Fe3MgO4 in Pm-3m, No. 221 by PBEsol => unit-cell volume 76.47 Å³, number of atoms in the cell 8